Compound  Method  Single-axis rms displacement u<sub>rms</sub> (Mg, 0 K) [Å]  Single-axis rms displacement u<sub>rms</sub> (B, 0 K) [Å]
hexagonal MgB<sub>2</sub>  r²SCAN  0.051  0.054